Calculated properties

According to r2SCAN+U, SmCrTeO6 in P-31c has a volume of the unit cell (Z = 2) of 229.3 Å³ and a volume per atom of 12.74 Å³.

According to DFT-r2SCAN, BaZrPd2Sb2 in P-3m1 has a cell volume of 149.7 Å³, a number of formula units Z of 1 and a volume per atom of 24.95 Å³.

At the DFT-r2SCAN level, Zr3Nb7C3 in P4/mmm shows a unit cell volume of 208.3 Å³ and a number of atoms in the cell of 13.

At the DFT-r2SCAN level, ZrAgSn in P6_3mc shows a cell volume V (6 atoms) of 124.3 Å³.

According to DFT-r2SCAN, Sr2PdO3 in Immm has a volume of the conventional unit cell of 181.8 Å³, a number of formula units Z of 2 and a volume per atom of 15.15 Å³.

According to DFT-PBEsol, YRh2Zn3 in P6/mmm has a unit-cell volume of 97.12 Å³ and a number of formula units Z of 1.

At the vdW-DF3-opt2 level, Zr2Au2C in R-3m shows a volume of the unit cell (hexagonal axes) of 258.7 Å³ and a number of atoms in the cell of 15.

At the r2SCAN+rVV10 level, Si3PH9 in P2_1/c shows a unit cell volume of 704.6 Å³ and a number of atoms in the cell of 52.

At the r2SCAN+rVV10 level, CuSiTe2 in C2/m shows a unit cell volume (16 atoms) of 422.7 Å³.

According to r2SCAN+rVV10, Li4SnS4 in I222 has a volume of the conventional unit cell of 1084 Å³, a number of formula units Z of 6 and a volume per atom of 20.07 Å³.

According to optB86b-vdW, Ba4ZnGaN4 in P-1 has a cell volume V of 442.4 Å³ and a number of formula units Z of 2.

At the optB88-vdW level, Ru2ZnGe in P4/mmm shows a cell volume (4 atoms) of 56.36 Å³.